| compound | symmetry | theory | oxygen 2p occupation number per atom | normalized first moment of the occupied O 2p projected density of states about the VBM [eV] | selenium 4p occupation number per atom | normalized first moment of the occupied Se 4p projected density of states about the VBM [eV] | sulfur 3p occupation number per atom | normalized first moment of the occupied S 3p projected density of states about the VBM [eV] |
|---|---|---|---|---|---|---|---|---|
| CrCsO2P2SSe4 | C2 | r2SCAN+rVV10 | 4.9 | -5.73 | 4.2 | -3.49 | 4.5 | -3.39 |